rev-vdW-DF2 predicts that tetragonal Ge1 Se4 Sn1 in #82 (remark: doubtful: it relaxed to a cell whose proportions differ from the given one's by over 8%) has a conventional cell volume (12 atoms) of 353.2 Å³.

DFT-r2SCAN gives orthorhombic Ni1 Pd14 Sb1 in #38 a unit cell volume of 481.6 Å³, a number of atoms in the cell of 32 and a volume per atom of 15.05 Å³.

CAM-B3LYP+SOC gives LaBiAl2O6 in R3 a unit-cell volume (hexagonal axes) of 330.5 Å³ and a number of atoms in the cell of 30.

DFT-PBE gives trigonal Nb1 O9 Sr3 Zr2 in #164 a conventional cell volume (15 atoms) of 212.1 Å³ and a volume per atom of 14.14 Å³.

PET-OMat-S (machine-learned potential) predicts that A15 Mo₃Ge in #223 has a unit cell volume of 121.7 Å³, a number of formula units Z of 2 and a volume per atom of 15.21 Å³.

DFT-r2SCAN gives antifluorite lithium telluride in #225 a cell volume V of 274.6 Å³ and a number of formula units Z of 4.

TPSS gives LaPtAl3 in I4mm a cell volume V of 202.9 Å³ and a number of atoms in the cell of 10.

DFT-PBEsol predicts that YIn2Al in P4/mmm has a unit-cell volume (Z = 1) of 88.60 Å³ and a volume per atom of 22.15 Å³.

DFT-r2SCAN predicts that Li2CdGeO4 in Pmn21 has a cell volume of 185.6 Å³ and a number of formula units Z of 2.

PET-OMAD-S (machine-learned potential) predicts that Ti10PbSi in C2/m has a unit cell volume (Z = 2) of 399.5 Å³.

DFT-PBEsol gives rhombohedral Al2 Mg3 Se6 in #146 a volume of the unit cell (hexagonal axes, Z = 3) of 860.4 Å³.

DFT-r2SCAN gives cubic silver bromide (AgBr) in #216 a unit cell volume (8 atoms) of 243.6 Å³ and a volume per atom of 30.45 Å³.

DFT-r2SCAN gives tetragonal In1 Ru2 Sc3 in #123 a cell volume (6 atoms) of 109.7 Å³.

DFT-PBEsol predicts that Pb2STe in C2/m has a volume of the unit cell (24 atoms) of 706.4 Å³.

DFT-PBEsol gives MnAuNi in I4mm (remark: not the ground state) a volume of the conventional unit cell (Z = 2) of 80.81 Å³.

AM05 gives cubic Ga4 N3 P1 in #215 a cell volume V of 108.4 Å³ and a number of formula units Z of 1.